Simulation summary

Task: estimate the r²SCAN+SOC result for holes in the valence band of DySI (space group Pmmn).
Answer: absolute Seebeck coefficient S(T = 900 K) at doping level N = 1e+18 cm⁻³ 720 uV/K, absolute Seebeck coefficient S(T = 900 K) at doping level N = 1e+19 cm⁻³ 522 uV/K, absolute Seebeck coefficient S(T = 900 K) at doping level N = 1e+20 cm⁻³ 325 uV/K and absolute Seebeck coefficient S(T = 900 K) at doping level N = 1e+21 cm⁻³ 141 uV/K

Q: What does HSE06+SOC give for holes in NaMg(SO4)F·2H2O (space group P21/m) (remark: The holes are so heavy that they may hop rather than move in bands, which the calculation assumes)?
A: The absolute Seebeck coefficient S(T = 900 K) at doping level N = 1e+18 cm⁻³ is 828 uV/K, the absolute Seebeck coefficient S(T = 900 K) at doping level N = 1e+19 cm⁻³ is 630 uV/K, the absolute Seebeck coefficient S(T = 900 K) at doping level N = 1e+20 cm⁻³ is 431 uV/K and the absolute Seebeck coefficient S(T = 900 K) at doping level N = 1e+21 cm⁻³ is 232 uV/K.

Task: estimate the r²SCAN+U+SOC result for holes in the valence band of MgNiF6 (space group R-3) (remark: The holes are so heavy that they may hop rather than move in bands, which the calculation assumes).
Answer: absolute Seebeck coefficient S(T = 900 K) at doping level N = 1e+18 cm⁻³ 929 uV/K, absolute Seebeck coefficient S(T = 900 K) at doping level N = 1e+19 cm⁻³ 731 uV/K, absolute Seebeck coefficient S(T = 900 K) at doping level N = 1e+20 cm⁻³ 532 uV/K and absolute Seebeck coefficient S(T = 900 K) at doping level N = 1e+21 cm⁻³ 334 uV/K

Q: What does HSE06+SOC give for holes in the valence band of delafossite copper(I) gallium oxide?
A: The absolute Seebeck coefficient S(T = 900 K) at doping level N = 1e+18 cm⁻³ is 866 uV/K, the absolute Seebeck coefficient S(T = 900 K) at doping level N = 1e+19 cm⁻³ is 668 uV/K, the absolute Seebeck coefficient S(T = 900 K) at doping level N = 1e+20 cm⁻³ is 469 uV/K and the absolute Seebeck coefficient S(T = 900 K) at doping level N = 1e+21 cm⁻³ is 269 uV/K.

Task: estimate the HSE06+SOC result for holes in the valence band of ordered InAs0.25P0.75 (space group P-43m).
Answer: absolute Seebeck coefficient S(T = 900 K) at doping level N = 1e+18 cm⁻³ 659 uV/K, absolute Seebeck coefficient S(T = 900 K) at doping level N = 1e+19 cm⁻³ 464 uV/K, absolute Seebeck coefficient S(T = 900 K) at doping level N = 1e+20 cm⁻³ 274 uV/K and absolute Seebeck coefficient S(T = 900 K) at doping level N = 1e+21 cm⁻³ 117 uV/K

Task: estimate the HSE06+SOC result for holes in L-SbOF (space group Pnma).
Answer: absolute Seebeck coefficient S(T = 900 K) at doping level N = 1e+18 cm⁻³ 666 uV/K, absolute Seebeck coefficient S(T = 900 K) at doping level N = 1e+19 cm⁻³ 468 uV/K, absolute Seebeck coefficient S(T = 900 K) at doping level N = 1e+20 cm⁻³ 273 uV/K and absolute Seebeck coefficient S(T = 900 K) at doping level N = 1e+21 cm⁻³ 103 uV/K

Q: What does r²SCAN+SOC give for holes in the valence band of Mg5Pd10Si16 (space group F-43m) (remark: The undoped crystal's own electrons and holes change the coefficient by 10 μV/K or more up to 10²¹ per cm³ at 300 K, up to 10²¹ at 600 K and up to 10²¹ at 900 K, and the second set's often at heavier doping and lower temperature too. Those values, of which some even have their sign reversed, hang on the overlap, and on giving electrons and holes the same relaxation time. HSE06 gives these bands no gap)?
A: The absolute Seebeck coefficient S(T = 900 K) at doping level N = 1e+18 cm⁻³ is -44 uV/K, the absolute Seebeck coefficient S(T = 900 K) at doping level N = 1e+19 cm⁻³ is -44 uV/K, the absolute Seebeck coefficient S(T = 900 K) at doping level N = 1e+20 cm⁻³ is -43 uV/K and the absolute Seebeck coefficient S(T = 900 K) at doping level N = 1e+21 cm⁻³ is -26 uV/K.

Q: What does r²SCAN+SOC give for holes in the valence band of ordered MoSe1.5S0.5 (space group P3m1) (remark: The undoped crystal's own electrons and holes change the coefficient by 10 μV/K or more up to 10¹⁹ per cm³ at 900 K, and the second set's often at heavier doping and lower temperature too. Those values hang on the gap, and on giving electrons and holes the same relaxation time. r2SCAN usually makes a gap too narrow. HSE06 gives these bands a gap of 1.19 eV)?
A: The absolute Seebeck coefficient S(T = 900 K) at doping level N = 1e+18 cm⁻³ is 167 uV/K, the absolute Seebeck coefficient S(T = 900 K) at doping level N = 1e+19 cm⁻³ is 421 uV/K, the absolute Seebeck coefficient S(T = 900 K) at doping level N = 1e+20 cm⁻³ is 247 uV/K and the absolute Seebeck coefficient S(T = 900 K) at doping level N = 1e+21 cm⁻³ is 112 uV/K.

Q: What does r²SCAN+SOC give for holes in the valence band of Ga2TeS4 (space group I4/m)?
A: The absolute Seebeck coefficient S(T = 900 K) at doping level N = 1e+18 cm⁻³ is 726 uV/K, the absolute Seebeck coefficient S(T = 900 K) at doping level N = 1e+19 cm⁻³ is 528 uV/K, the absolute Seebeck coefficient S(T = 900 K) at doping level N = 1e+20 cm⁻³ is 333 uV/K and the absolute Seebeck coefficient S(T = 900 K) at doping level N = 1e+21 cm⁻³ is 153 uV/K.

Q: What does r²SCAN+SOC give for electrons in Ba2MgSeO6 (space group Fm-3m)?
A: The absolute Seebeck coefficient S(T = 900 K) at doping level N = 1e+18 cm⁻³ is -502 uV/K, the absolute Seebeck coefficient S(T = 900 K) at doping level N = 1e+19 cm⁻³ is -307 uV/K and the absolute Seebeck coefficient S(T = 900 K) at doping level N = 1e+20 cm⁻³ is -133 uV/K.

Q: What does r²SCAN+SOC give for holes in Sc2TeO6 (space group P321) (remark: The holes are so heavy that they may hop rather than move in bands, which the calculation assumes)?
A: The absolute Seebeck coefficient S(T = 900 K) at doping level N = 1e+18 cm⁻³ is 875 uV/K, the absolute Seebeck coefficient S(T = 900 K) at doping level N = 1e+19 cm⁻³ is 677 uV/K, the absolute Seebeck coefficient S(T = 900 K) at doping level N = 1e+20 cm⁻³ is 479 uV/K and the absolute Seebeck coefficient S(T = 900 K) at doping level N = 1e+21 cm⁻³ is 282 uV/K.

Q: What does r²SCAN+SOC give for holes in the valence band of B2 IrAl (remark: The undoped crystal's own electrons and holes change the coefficient by 10 μV/K or more up to 10²¹ per cm³ at 300 K, up to 10²¹ at 600 K and up to 10²¹ at 900 K, and the second set's often at heavier doping and lower temperature too. Those values, of which some even have their sign reversed, hang on the overlap, and on giving electrons and holes the same relaxation time. HSE06 gives these bands no gap)?
A: The absolute Seebeck coefficient S(T = 900 K) at doping level N = 1e+18 cm⁻³ is -10 uV/K, the absolute Seebeck coefficient S(T = 900 K) at doping level N = 1e+19 cm⁻³ is -10 uV/K, the absolute Seebeck coefficient S(T = 900 K) at doping level N = 1e+20 cm⁻³ is -9 uV/K and the absolute Seebeck coefficient S(T = 900 K) at doping level N = 1e+21 cm⁻³ is -3 uV/K.